First-principles data

AgCaSe2 in P4/mmm by r²SCAN → 11 component of the elastic stiffness tensor in Voigt notation 98.5 GPa, 12 component of the elastic stiffness tensor in Voigt notation 52.5 GPa, 13 component of the elastic stiffness tensor in Voigt notation 25.7 GPa, 33 component of the elastic stiffness tensor in Voigt notation 127 GPa, 44 component of the elastic stiffness tensor in Voigt notation 14.1 GPa, 66 component of the elastic stiffness tensor in Voigt notation 47.1 GPa
N2O3 in P212121 by r2SCAN+rVV10 and r2SCAN → 44 component of the elastic stiffness tensor in Voigt notation 7.1 GPa, 55 component of the elastic stiffness tensor in Voigt notation 2.6 GPa, 66 component of the elastic stiffness tensor in Voigt notation 5.3 GPa
Cu3P2O8 in R3 by r²SCAN → 11 component of the elastic stiffness tensor in Voigt notation 109 GPa, 12 component of the elastic stiffness tensor in Voigt notation 49.3 GPa, 13 component of the elastic stiffness tensor in Voigt notation 40.4 GPa, 33 component of the elastic stiffness tensor in Voigt notation 99.0 GPa, 44 component of the elastic stiffness tensor in Voigt notation 40.0 GPa, 14 component of the elastic stiffness tensor in Voigt notation -5.8 GPa
Al5Co6Ge in Cmmm by r²SCAN → 44 component of the elastic stiffness tensor in Voigt notation 149 GPa, 55 component of the elastic stiffness tensor in Voigt notation 148 GPa, 66 component of the elastic stiffness tensor in Voigt notation 99.8 GPa
Cr3W in Fm-3m by r²SCAN → 11 component of the elastic stiffness tensor in Voigt notation 398 GPa, 12 component of the elastic stiffness tensor in Voigt notation 61.3 GPa, 44 component of the elastic stiffness tensor in Voigt notation 111 GPa
In4Pd2Y3 in P-6 by r²SCAN → 11 component of the elastic stiffness tensor in Voigt notation 136 GPa, 12 component of the elastic stiffness tensor in Voigt notation 46.3 GPa, 13 component of the elastic stiffness tensor in Voigt notation 75.2 GPa, 33 component of the elastic stiffness tensor in Voigt notation 90.9 GPa, 44 component of the elastic stiffness tensor in Voigt notation 64.1 GPa
isokite (CaMgPO4F) by r²SCAN → 11 component of the elastic stiffness tensor in Voigt notation 193 GPa, 12 component of the elastic stiffness tensor in Voigt notation 57.2 GPa, 13 component of the elastic stiffness tensor in Voigt notation 47.6 GPa, 22 component of the elastic stiffness tensor in Voigt notation 256 GPa, 23 component of the elastic stiffness tensor in Voigt notation 69.9 GPa, 33 component of the elastic stiffness tensor in Voigt notation 151 GPa
thiospinel Cr2MgS4 by r²SCAN → 11 component of the elastic stiffness tensor in Voigt notation 119 GPa, 12 component of the elastic stiffness tensor in Voigt notation 73.3 GPa, 44 component of the elastic stiffness tensor in Voigt notation 48.5 GPa
IrMn2Si in I-4m2 by r²SCAN → 11 component of the elastic stiffness tensor in Voigt notation 250 GPa, 12 component of the elastic stiffness tensor in Voigt notation 108 GPa, 13 component of the elastic stiffness tensor in Voigt notation 142 GPa, 33 component of the elastic stiffness tensor in Voigt notation 201 GPa, 44 component of the elastic stiffness tensor in Voigt notation 95.1 GPa, 66 component of the elastic stiffness tensor in Voigt notation 87.9 GPa
Au2Sb2Te in Cmc21 by r2SCAN+rVV10 → 44 component of the elastic stiffness tensor in Voigt notation 6.9 GPa, 55 component of the elastic stiffness tensor in Voigt notation 17.9 GPa, 66 component of the elastic stiffness tensor in Voigt notation 14.9 GPa
RhIrB in P21/m by r²SCAN → 46 component of the elastic stiffness tensor in Voigt notation -4.6 GPa
CaBi(BF4)F6 in P21/c by r²SCAN → 11 component of the elastic stiffness tensor in Voigt notation 67.0 GPa, 12 component of the elastic stiffness tensor in Voigt notation 23.8 GPa, 13 component of the elastic stiffness tensor in Voigt notation 19.2 GPa, 22 component of the elastic stiffness tensor in Voigt notation 66.3 GPa, 23 component of the elastic stiffness tensor in Voigt notation 32.8 GPa, 33 component of the elastic stiffness tensor in Voigt notation 39.6 GPa